Crystal; Symmetry; Theory; Result
YBaTe2F; P4/mmm, #123; r2SCAN+rVV10; "minimum Y–F interatomic distance 2.18 Å; minimum Y–Te interatomic distance 3.00 Å; minimum Ba–Te interatomic distance 3.71 Å"
ThBa2S6; P4_2/nmc, #137; r2SCAN+rVV10; "distance between nearest sulfur atoms 2.09 Å; minimum Th–S interatomic distance 2.78 Å; minimum Ba–S interatomic distance 3.27 Å"
Np4US10; I4/m, #87; r2SCAN meta-GGA; "minimum Np–S interatomic distance 2.81 Å; minimum U–S interatomic distance 2.82 Å"
BaAs2F12; P1, #1; r2SCAN+rVV10; "minimum As–F interatomic distance 1.68 Å; minimum Ba–F interatomic distance 2.76 Å"
HfGeMoO6; P4_2nm, #102; r2SCAN+U; "minimum Ge–O interatomic distance 1.90 Å; minimum Mo–O interatomic distance 2.02 Å; minimum Hf–O interatomic distance 2.06 Å"
La4As2PTe; P2/m, #10; r2SCAN+rVV10; "minimum La–As interatomic distance 3.02 Å; minimum La–P interatomic distance 3.08 Å; minimum La–Te interatomic distance 3.19 Å"
NpLa3Rb4Se8; R-3m, #166; r2SCAN+rVV10; "minimum Np–Se interatomic distance 2.98 Å; minimum La–Se interatomic distance 3.02 Å; minimum Rb–Se interatomic distance 3.44 Å"
PtNi2; Fmm2, #42; r2SCAN meta-GGA; "distance between nearest nickel atoms 2.43 Å; minimum Ni–Pt interatomic distance 2.51 Å"